With r2SCAN+U, we obtain for DyCrTeO6 (space group P-31c) (600 K) a single-grain lattice thermal conductivity κl (a axis, 100 nm grain) of 4.5 W/m-K, a κL ∥ b (within one 100 nm grain) of 4.5 W/m-K and a c-axis lattice thermal conductivity of a single 100 nm grain of 3.6 W/m-K.

With DFT (r2SCAN), we obtain for Sr2UO5 (space group P2_1/c) a 6d-projected electron count per U site in the occupied bands of 1.7, an occupied U 6d band centre relative to the VBM of -2.94 eV, a 5f-projected electron count per U site in the occupied bands of 2.5, an occupied U 5f band centre relative to the VBM of -1.60 eV, a 2p-projected electron count per O site in the occupied bands of 4.8 and an occupied O 2p band centre relative to the VBM of -1.76 eV.

Calculations on NaSrB5O9 (space group P2_1/c) with hybrid DFT (HSE06) yield a calculated Eg^dir of 7.09 eV and a bandgap calculated with spin–orbit coupling (SOC) of 7.08 eV.

With DFT (r2SCAN), we obtain for rock-salt SrSe (space group Fm-3m) (-3.6% biaxial strain in (001), no Poisson relaxation) an average nearest-neighbor distance of 3.026 angstrom, a minimum first-shell distance around Se of 3.026 angstrom and a longest Se bond length in the first coordination shell of 3.139 angstrom.

Calculations on Cu2PuCl8 (space group P-1) with r2SCAN+U+rVV10 yield a net magnetic moment μ of 0.18 μB/atom.

With DFT (r2SCAN), we obtain for Zn25Fe2Se27 (space group I-4m2) (middle impurity pair) (remark: doubtful: the cells may differ in a second way, such as a distortion that only some of them made, so their differences needn't come from the stated change) a pair binding energy (negative = bound) of -0.354 eV.

With DFT (PBEsol), we obtain for Ag3Au2Sn (space group Fddd) a bulk elastic modulus of 123 GPa.

With DFT (r2SCAN), we obtain for RhPt7 (space group Fm-3m) an average Bader charge of Rh of 0.28 e and an average Bader charge of Pt of -0.04 e.

Calculations on beta-FeMoO4 with r2SCAN+U yield a mass density of 4.33 g/cc and an energy above the convex hull of competing phases of 19 meV atom⁻¹. Experimentally, it has a density of 4.368 g/cm³ (β (MnMoO4 type, monoclinic), X-ray density).

Calculations on Cs2ZrIBr5 (space group I4mm) with hybrid DFT (HSE06) yield a calculated energy band gap of 3.22 eV.

With the learned potential PET-OMATPES, at its own relaxed structure and not DFT's, we obtain for Fe3Ga2 (space group P-6m2) a volume V after geometry optimisation with a machine-learned force field of 14.09 Å³ per atom, a MLIP formation energy (MLIP-relaxed structures) of 0.039 eV atom⁻¹ and a MLIP energy above competing phases (MLIP-relaxed structures) of 159 meV atom⁻¹.

Calculations on NaLiHfZr3N6 (space group P3_112) with DFT (PBEsol) yield an effective Bohr radius of a hydrogenic donor of 210.7 angstrom and a static dielectric constant for point-charge screening of 173.8.

With DFT (r2SCAN), we obtain for LiNb4O6 (space group Pmmm) an enthalpy of formation of -2.43 eV atom⁻¹.

With DFT (r2SCAN), we obtain for the (100) surface of tetragonal YOF (space group P4/nmm) (terminated by YOF over YOF, from the bulk band edges) a surface electron affinity of -0.26 eV.

Calculations on C18H48Si4Sn (space group R3) with hybrid DFT (HSE06) yield a calculated energy band gap of 5.38 eV.

Calculations on Ca3Al2Ge3O12 (space group Ia-3d) with DFT (r2SCAN) yield a square root of the per-axis mean-square displacement (MSD) of Ca at 298 K of 0.071 angstrom, a square root of the per-axis mean-square displacement (MSD) of Al at 298 K of 0.061 angstrom, a square root of the per-axis mean-square displacement (MSD) of Ge at 298 K of 0.055 angstrom and a square root of the per-axis mean-square displacement (MSD) of O at 298 K of 0.070 angstrom.

With DFT (r2SCAN), we obtain for Ca2SnS4 (space group Pbam) a shear modulus G of 32.6 GPa, an elastic modulus (E) of 82.9 GPa, a Poisson's ratio ν of 0.27, a mass density of 3.39 g/cc, a B of 60.6 GPa and a universal anisotropy index (5G_V/GR + KV/KR − 6) of 0.27. Experimentally, Ca2SnS4 (orthorhombic, Pnma) has a density of 2.9256 g/cm³ (calculated from X-ray cell).

With Boltzmann equation in r2SCAN+rVV10, we obtain for CdAl2SiN4 (space group Pmn2_1) (temperature: 300) an average κ_lat (r2SCAN+vdW, 300 K) of 54.2 W/m-K, a smallest principal value of the lattice thermal conductivity tensor at 300 K from the Boltzmann transport equation with r²SCAN of 46.51 W/m-K, an anisotropy factor κ_lat(max)/κ_lat(min) at T = 300 K from the BTE with the r2SCAN meta-GGA of 1.32, a mean relative phonon linewidth at 300 K (BTE, r2SCAN) of 0.42 % and an off-diagonal fraction κOD/κL at 300 K (BTE, r2SCAN) of 0.35 %.

With DFT (r2SCAN), we obtain for In4NSb3 (space group P3m1) a V/N of 30.0 Å³ per atom.

With DFT (r2SCAN), we obtain for Li2YZrF8 (space group I-4) a μ0M of 0.084 T.

Calculations on MgAu2Sn (space group Pm) with DFT (r2SCAN) yield a L* (CIELAB colour) of 90, a CIE a* of 0.00, a CIE b* of 2 and a C*ab of 2.

With DFT (r2SCAN), we obtain for Sc2Co2Zn (space group C2/c) a logarithmic derivative of the magnetic moment with respect to volume of 4.01 and a B of 100 GPa.

Calculations on Rb2Y2Ti3O10 (space group P2_1/c) with DFT (r2SCAN) yield a shear modulus G of 50 GPa and an elastic modulus (E) of 128 GPa.

Calculations on Zr3Mn2Cu (space group P4/mmm) with DFT (r2SCAN) yield a reflectance (λ = 450 nm) of 44 %, a reflectance (λ = 550 nm) of 50 %, a reflectance (λ = 633 nm) of 53 % and a reflectance (λ = 650 nm) of 54 %.